DFT results

When RbNiIO$_{6}$ in P312, #149 is calculated with PBE, the cell volume V is 143.7 Å³, the number of formula units Z is 1 and the volume per atom is 15.97 Å³.

We ran r²SCANh on ZrSn(BO$_{3}$)$_{2}$ in R$\bar{3}$, #148 and found that its cell volume V (hexagonal axes) is 362.7 Å³, its number of formula units Z is 3 and its volume per atom is 12.09 Å³.

We ran PET-MAD-S 1.6 (machine-learned potential) on Pb$_{2}$ZrNbO$_{6}$ in P4/mmm, #123 and found that its cell volume V (Z = 1) is 138.1 Å³.

We ran r²SCAN+rVV10 on HgCdAs$_{2}$P$_{2}$ in C222, #21 and found that its cell volume V is 556.8 Å³, its number of atoms in the cell is 24 and its volume per atom is 23.20 Å³.

We ran r²SCAN on Ga$_{3}$AlP$_{2}$As$_{2}$ in Cm, #8 and found that its cell volume V is 344.4 Å³, its number of formula units Z is 2 and its volume per atom is 21.52 Å³.

We ran LDA on cubic cadmium(II) fluoride and found that its cell volume V (Z = 4) is 150.0 Å³.

When Cs$_{2}$AgI in Fm$\bar{3}$m, #225 is calculated with r²SCAN+rVV10, the cell volume V is 713.4 Å³ and the number of atoms in the cell is 16.

When Na$_{2}$Ta$_{3}$B$_{8}$ in R$\bar{3}$m, #166 is calculated with r²SCAN, the cell volume V (hexagonal axes) is 431.0 Å³ and the number of formula units Z is 3.

We ran HSE06 on BaLuTe$_{2}$F in P4/mmm, #123 and found that its cell volume V (5 atoms) is 153.7 Å³.

We ran revPBE on Co$_{2}$MnGe in Fm$\bar{3}$m, #225 and found that its cell volume V (Z = 4) is 191.8 Å³.

We ran PET-OMat-S (machine-learned potential) on MgGeO$_{2}$ in P3m1, #156 and found that its cell volume V is 191.3 Å³ and its number of atoms in the cell is 12.

We ran PBE on fluorite-type silicon dioxide in Fm$\bar{3}$m, #225 and found that its cell volume V is 96.95 Å³ and its number of formula units Z is 4.

We ran HSE12s on Mg$_{3}$Hf$_{3}$NiPd$_{5}$ in Cmm2, #35 and found that its cell volume V is 413.8 Å³ and its number of formula units Z is 2.

We ran PBEsol on In$_{4}$RhCu in I422, #97 and found that its cell volume V is 229.2 Å³ and its number of atoms in the cell is 12.

We ran r²SCAN+rVV10 on ThCI in C2/m, #12 and found that its cell volume V (Z = 4) is 320.5 Å³.

We ran r²SCAN on K2CdSnS3Se in Cm and found that its cell volume V (16 atoms) is 463.9 Å³.

We ran r²SCAN+U on RbCo$_{2}$F$_{6}$ in P2$_{1}$/m, #11 and found that its cell volume V (Z = 2) is 255.6 Å³.

We ran r²SCAN+rVV10 on FeTaTe3 in P21/m and found that its cell volume V (Z = 2) is 267.6 Å³.

We ran rVV10 on ordered Ta$_{0.5}$Nb$_{0.5}$V$_{2}$ in F$\bar{4}$3m, #216 and found that its cell volume V is 369.5 Å³ and its number of atoms in the cell is 24.

When FeNi$_{2}$CuN in P4/mmm, #123 is calculated with MACE-MPA-0 (machine-learned potential), the cell volume V is 53.19 Å³ and the number of formula units Z is 1.

We ran PET-OMat-S+D3(BJ) (machine-learned potential) on LGSe in Ama2, #40 and found that its cell volume V is 726.6 Å³ and its number of atoms in the cell is 32.

When Nb$_{6}$PdAu in Pm$\bar{3}$, #200 is calculated with r²SCAN, the cell volume V (Z = 1) is 140.1 Å³.

When LiCuGa$_{2}$SeS$_{3}$ in Cm, #8 is calculated with PET-OMat-S (machine-learned potential), the cell volume V is 325.4 Å³ and the number of atoms in the cell is 16.

When TaRu$_{2}$Si in P4/mmm, #123 is calculated with BEEF-vdW, the cell volume V is 57.16 Å³ and the number of formula units Z is 1.

We ran r²SCAN on Sr$_{2}$Pt$_{7}$AlAs$_{3}$ in I$\bar{4}$m2, #119 and found that its cell volume V is 483.3 Å³ and its number of formula units Z is 2.

When CuAg$_{2}$TeS$_{3}$I in Cm, #8 is calculated with PBE, the cell volume V is 405.8 Å³ and the number of formula units Z is 2.

We ran MS-PBEl on neptunium nitride in Fm$\bar{3}$m, #225 and found that its cell volume V is 110.9 Å³ and its number of atoms in the cell is 8.

When In3P2As in I-4m2 is calculated with SCAN+rVV10, the cell volume V is 314.4 Å³ and the number of atoms in the cell is 12.

We ran r²SCAN+rVV10 on Sr3YS4 in Cmmm and found that its cell volume V is 402.6 Å³ and its number of atoms in the cell is 16.

We ran r²SCAN on CaAu$_{4}$Hg$_{2}$ in I4/mmm, #139 and found that its cell volume V is 293.6 Å³ and its number of formula units Z is 2.

We ran r²SCAN on NiRhCuGe in F$\bar{4}$3m, #216 and found that its cell volume V is 197.1 Å³, its number of formula units Z is 4 and its volume per atom is 12.32 Å³.

When barium gallate in P6$_{3}$22, #182 is calculated with r²SCAN, the cell volume V is 223.0 Å³ and the number of atoms in the cell is 14.